Compound; Symmetry; Theory; Remark; Net magnetic moment [μB per formula unit]
Hf₂AsTe₂; R3̄m, no. 166; r2SCAN+rVV10; -; 0.00
HfPtGa; P6₃/mmc, no. 194; PBE; -; 0.00
Co₃PdC; Pm3̄m, no. 221; HISS; another spin order may be lower; 6.72
NdPt₂Ge₂; I4/mmm, no. 139; r2SCAN+rVV10; 4f moments left out; 0.00
ScAlSe₃; Pm, no. 6; rev-vdW-DF2; -; 0.00
MnFe₄Pt₃Pd₄; Pmmm, no. 47; WC; not the ground state; 18.29
Na₂CoGa₂O₆; C2/m, no. 12; r2SCAN+U; -; 0.00
Chinese purple (BaCuSi₂O₆); I4₁/acd, no. 142; r2SCAN+U; -; 0.00